Calculated properties

Ti3Pd2Al3 (Immm) by r²SCAN → ρλ product along the least favorable axis 37.0 ×10⁻¹⁶ Ω m², charge-current spin polarization Pj 1 %
AlInSc3 (Cmcm, orthorhombic) by r²SCAN → ρλ product along the least favorable axis 26.2 ×10⁻¹⁶ Ω m², charge-current spin polarization Pj -14 %
LaMgAu4Zn2 (R-3m) by r²SCAN → ρλ product along the least favorable axis 29.8 ×10⁻¹⁶ Ω m²
La2BiSb (R-3m) by r2SCAN+rVV10 → ρλ product along the least favorable axis 205 ×10⁻¹⁶ Ω m²
PtPd8Sb2 (Immm, orthorhombic) by r²SCAN → ρλ product along the least favorable axis 19.0 ×10⁻¹⁶ Ω m²
Ti3Fe2Ga (P4/mmm) by r²SCAN → ρλ product along the least favorable axis 78.8 ×10⁻¹⁶ Ω m²
RuNi2CoLa8 (P2/m, monoclinic) by r²SCAN → ρλ product along the least favorable axis 36.1 ×10⁻¹⁶ Ω m²
Cr4LaN4 (I4/m, tetragonal) by r²SCAN → ρλ product along the least favorable axis 286 ×10⁻¹⁶ Ω m²